| Crystal | Method | Unit cell volume (Z = 3) [Å³] |
|---|---|---|
| C40 TaSi2 | PET-MAD-S 1.6 (machine-learned potential) | 128.0 |